First-principles data

HSE06 run on C13H8ClNO3 in P-1 finished: calculated electronic band gap = 2.87 eV
r2SCAN+rVV10 run on hexagonal AlLa3Se7V in No. 173, absolute temperature 300 K finished: lattice thermal conductivity κ_L of an individual 100 nm crystallite along the a axis = 0.85 W/mK, b-axis lattice thermal conductivity of a single 100 nm grain = 0.85 W/mK, c-axis κ_ph within one 100 nm crystallite = 1.4 W/mK
r2SCAN+D4 run on IrTe2 in P-3m1 finished: magnetic moment per atom = 0.00 μB/atom
r2SCAN+rVV10 run on orthorhombic Bi4La5Te in No. 71 finished: width of the photon-energy range with hyperbolic dispersion = 0.00 eV, mean interband ε″ (800–2500 nm) = 2.7
r2SCAN+U run on orthorhombic CoF4Na2 in No. 55 finished: site-averaged Co spin moment (incl. induced contributions) = 3 μB
r²SCAN run on monoclinic Ba3Ga4Ge4 in No. 12 finished: Ge–Ge nearest-neighbor distance = 2.54 angstrom, shortest Ga–Ge distance = 2.57 angstrom, shortest Ba–Ga distance = 3.30 angstrom
r2SCAN+rVV10 run on YGe(001) [Cmcm]/titanium nitride (100) [Fm-3m] stack finished: ideal work of separation = 1.10 J/m², shortest interatomic distance across the interface = 2.45 angstrom, Φ(YGe) − Φ(TiN) = 0.37 eV
r2SCAN+rVV10 run on triclinic Ag2BaGeS3Te in No. 1 finished: convex hull distance ΔE_hull = 50 meV atom⁻¹, cohesive energy of the solid = 3.87 eV per atom, volumetric mass density = 5.31 g/cm3, heat of formation with spin-orbit effects included = -0.822 eV per atom